Computed values

As2 Hf1 Rh2 Zr1 [P-4m2, no. 115] by BEEF-vdW → lowest ω_opt(Γ) (< 0 if imaginary) 121.6 cm⁻¹
hafnium silicate [Cmmm, no. 65], +2.4% (010) biaxial strain, out-of-plane dimension fixed by DFT-HSE06 → nearest-neighbor distance averaged over all atoms 1.882 Å, shortest bond length from Hf to its first coordination sphere 2.068 Å, maximum first-shell Hf–neighbour separation r_max 2.092 Å
Ni4Cu [Immm] by DFT-r2SCAN → average atomic basin volume of nickel from Bader analysis 10.7 Å^3, average atomic basin volume of copper from Bader analysis 10.6 Å^3
Rb4Ni3F10 [I4/mmm] by r2SCAN+U → average atomic basin volume of rubidium from Bader analysis 22.7 Å^3, average atomic basin volume of nickel from Bader analysis 8.8 Å^3, average atomic basin volume of fluorine from Bader analysis 13.3 Å^3
Cu1 Ir2 Rh9 [P4/mmm, no. 123] by DFT-r2SCAN → g(EF) 1.13 per eV per atom
Au3 Co1 La4 [P4/mmm, no. 123] by DFT-r2SCAN → bulk resistivity times mean free path along the axis where the product is largest 29.1 ×10⁻¹⁶ Ω m²
B1 Li1 O5 U1 [P21/c, no. 14], evaluated at temperature T = 600 K by DFT-r2SCAN → median free path of the heat carriers 14 nm, median speed of heat-carrying phonons 2.3 km s⁻¹, median lifetime of heat-carrying phonons 4.8 ps
As2 Se1 Te2 [R-3m, no. 166] by DFT-r2SCAN → energy separation between the CBM and the opposite-spin conduction band edge 0.00 eV, vertical energy gap from the conduction band edge to the next band up 0.28 eV, minimum VB1–VB2 splitting over states near the VBM 0.42 eV, effective hole mass mh* along the direction of smallest mass 0.26 mₑ, largest principal effective mass of holes 0.27 mₑ, energy separation between the VBM and the opposite-spin valence band edge 0.00 eV